DFT results

compound; symmetry; functional; remark; result
Cs2PaBr2Cl4; No. 12; r2SCAN+rVV10; -; "E_hull 3 meV per atom; cohesive energy Ec 4.12 eV atom⁻¹; crystal density 4.36 g/cc; spin-orbit-corrected formation energy per atom -2.272 eV atom⁻¹"
Na2Dy2B2TeO10; No. 14; r2SCAN; 4f levels left out; "E_hull 0.0 meV per atom; crystal density 5.52 g/cc; spin-orbit-corrected formation energy per atom -2.653 eV atom⁻¹"
Cs4PoO4; No. 2; r2SCAN+rVV10; -; "E_hull 0.0 meV per atom; cohesive energy Ec 3.33 eV atom⁻¹; crystal density 5.73 g/cc; spin-orbit-corrected formation energy per atom -1.383 eV atom⁻¹"
K3Sm3HfS8; R-3m; r2SCAN+rVV10; 4f levels left out; "E_hull 16 meV per atom; crystal density 4.05 g/cc; spin-orbit-corrected formation energy per atom -2.087 eV atom⁻¹"